Calculated properties

cubic indium(III) nitride was studied in PBE+D3(BJ), where its cell volume (Z = 4) equals 126.4 Å³. GST124 (GeSb2Te4) [R-3m, no. 166] was studied in PBEsol, where its cell volume (hexagonal axes, 21 atoms) equals 605.7 Å³. Within r2SCAN+D3(BJ), LuSe5 [Cmcm, no. 63] is found to have a cell volume (Z = 4) of 642.0 Å³. Within r²SCAN, Zr8Ge8Sb2AsTe5 [Cmm2, no. 35] is found to have a cell volume of 1024 Å³, a number of formula units Z of 2 and a volume per atom of 21.34 Å³. VRuSi [I4mm, no. 107] was studied in TM, where its cell volume equals 76.05 Å³ and its number of formula units Z equals 2. Within r²SCAN, BaZnSi [I41md] is found to have a cell volume (12 atoms) of 318.7 Å³. Within r²SCAN, HfMnFeAl [F-43m, no. 216] is found to have a cell volume of 238.1 Å³ and a number of atoms in the cell of 16. Within PBEsol, GaScO3 [Cm, no. 8] is found to have a cell volume of 223.8 Å³ and a number of atoms in the cell of 20. Bi2TeSeS [C2/m] was studied in rev-vdW-DF2, where its cell volume equals 597.8 Å³, its number of formula units Z equals 4 and its volume per atom equals 29.89 Å³. Ag2CdSnTe3S [Cm] was studied in r2SCAN+rVV10, where its cell volume equals 491.0 Å³ and its number of atoms in the cell equals 16. Ge3Si3N8 [Pm, no. 6] was studied in PET-MAD-S 1.6 (machine-learned potential), where its cell volume equals 158.4 Å³ and its number of formula units Z equals 1. Hg2Zn2SeTe3 [P-4m2, no. 115] was studied in Stillinger-Weber (force field), where its cell volume equals 234.9 Å³ and its number of formula units Z equals 1. Hg2Cd2Se3Te [Pm, no. 6] was studied in LDA, where its cell volume equals 234.2 Å³, its number of formula units Z equals 1 and its volume per atom equals 29.27 Å³. Within r²SCAN, MgZr8Al2Pb3SnN4 [P3m1, no. 156] is found to have a cell volume of 357.2 Å³ and a number of formula units Z of 1. Y7CoIrTe2 [Cm, no. 8] was studied in PBEsol, where its cell volume equals 561.1 Å³ and its number of formula units Z equals 2. Ba2SbBSe5 [P-1, no. 2] was studied in r2SCAN+rVV10, where its cell volume (18 atoms) equals 558.2 Å³.